First-principles data

Compound	Symmetry	Theory	Electronic contribution to the relative permittivity at the HSE06 level
Sr2CoTeO6	P21/c	HSE06, on the structure from r²SCAN+U	3.78